[DFT (r2SCAN)] Mn4P in Pm-3m (remark: not the ground state): unit cell volume = 85.22 Å³, number of formula units Z = 1
[DFT (r2SCAN)] ScNiAs2 in #129: unit cell volume (Z = 2) = 131.1 Å³, volume per atom = 16.39 Å³
[DFT (PBE)] NaAlH4 in C2/m: unit cell volume (Z = 4) = 496.6 Å³
[DFT (PBEsol)] Sc6Cu2Ga3Sn in #107: unit cell volume (24 atoms) = 438.3 Å³
[hybrid DFT (HSE06)] LaIn3(BO3)4 in R-3: unit cell volume (hexagonal axes, 60 atoms) = 676.8 Å³
[DFT (PBEsol)] HfTiTaPd in #99: unit cell volume = 68.84 Å³, number of atoms in the cell = 4
[DFT (PBE)] RhCuAl2 in P4/mmm: unit cell volume (Z = 1) = 54.18 Å³
[PET-OMAD-S (machine-learned potential)] Ga2PAs in Cm: unit cell volume = 341.6 Å³, number of formula units Z = 4
[DFT (PBEsol)] SbB4P5 in R3m: unit cell volume (hexagonal axes, 30 atoms) = 415.5 Å³
[DFT (r2SCAN)] Nb4Rh in R-3m: unit cell volume (hexagonal axes, 15 atoms) = 255.8 Å³
[DFT (LDA)] ordered Sn0.5Ge0.25Si0.25 in #160: unit cell volume (hexagonal axes, 24 atoms) = 638.3 Å³
[DFT (PBEsol)] Zr2S in #194: unit cell volume (Z = 2) = 118.4 Å³
[DFT (PBEsol)] BeAl2TeSe3 in P1: unit cell volume (7 atoms) = 164.2 Å³
[PBE+D3(BJ)] V2S3Se in #187: unit cell volume = 205.2 Å³, number of formula units Z = 2
[DFT (PBE)] Ge: unit cell volume = 191.7 Å³, number of atoms in the cell = 8
[DFT (PBEsol)] AgAl3As2Se2 in #115: unit cell volume = 188.4 Å³, number of formula units Z = 1
[r²SCAN+U] Ba2MnRuO6 in #139: unit cell volume = 259.6 Å³, number of formula units Z = 2
[sX-LDA] InSbTe2Se in P21/m: unit cell volume (Z = 2) = 326.3 Å³, volume per atom = 32.63 Å³
[DFT (r2SCAN)] Ti3SiO in Cmcm: unit cell volume (Z = 4) = 259.2 Å³
[DFT (PBEsol)] SnPbSeTe in #119: unit cell volume = 476.4 Å³, number of atoms in the cell = 16
[PET-OMAD-S+D3(BJ) (machine-learned potential)] SiSSe in P3m1: unit cell volume (Z = 1) = 54.66 Å³, volume per atom = 18.22 Å³
[HSE06+D3(BJ)] AsS2 in #12: unit cell volume (12 atoms) = 232.0 Å³
[DFT (r2SCAN)] RbPO3 in #63: unit cell volume = 374.8 Å³, number of atoms in the cell = 20
[MS2] rock-salt BaPo: unit cell volume (8 atoms) = 364.4 Å³
[DFT (r2SCAN)] Nb6MoPt in #200: unit cell volume = 139.8 Å³, number of formula units Z = 1
[r²SCAN+SOC] TaNb3Ni2 in #38: unit cell volume = 184.6 Å³, number of formula units Z = 2, volume per atom = 15.38 Å³
[MACE-MPA-0 (machine-learned potential)] AlPO4 in #4: unit cell volume (Z = 2) = 196.4 Å³, volume per atom = 16.36 Å³
[DFT (r2SCAN)] Ca5Sm2Ir in #166: unit cell volume (hexagonal axes) = 930.5 Å³, number of atoms in the cell = 24, volume per atom = 38.77 Å³
[r²SCAN+rVV10] Ho5Al2Bi2 in Cmce: unit cell volume (36 atoms) = 981.0 Å³
[DFT (r2SCAN)] Zr2CuGe4 in #38: unit cell volume = 245.3 Å³, number of formula units Z = 2
[DFT (PBEsol)] Sr4CuAu in #123: unit cell volume = 211.7 Å³, number of formula units Z = 1
[r²SCAN+rVV10] Sc2Te3 in #71: unit cell volume (Z = 2) = 299.9 Å³